Calculated properties

r2SCAN+rVV10 predicts that a small hole polaron in Bi2SSe2 (Pnma) (remark: no self-trapped carrier was found) has a trapping energy of 0.00 eV.